S2 Si1 (space group P2<sub>1</sub>/c), antisite S on the Si sublattice / the study of a defect in DD-RSH-CAM (with r²SCAN+rVV10's lattice and size correction) / depth of the defect donor level below the conduction band edge (DD-RSH-CAM functional): 3.26 eV / defect acceptor level above the VBM (DD-RSH-CAM): 2.84 eV / deepest defect level from the nearest band edge (DD-RSH-CAM): 2.17 eV
CsSrCl3 (space group Pnma), interstitial Br / the study of a defect in DD-RSH-CAM (in r²SCAN+rVV10's lattice) / depth of the defect donor level below the conduction band edge (DD-RSH-CAM functional): 5.61 eV / defect acceptor level above the VBM (DD-RSH-CAM): 3.45 eV / deepest defect level from the nearest band edge (DD-RSH-CAM): 3.45 eV
Mg3 O4 Zn1 (space group Cm), substitutional Co on the Zn site / the study of a defect in DD-RSH-CAM (in r²SCAN's lattice) / depth of the defect donor level below the conduction band edge (DD-RSH-CAM functional): 3.67 eV / deepest defect level from the nearest band edge (DD-RSH-CAM): 2.75 eV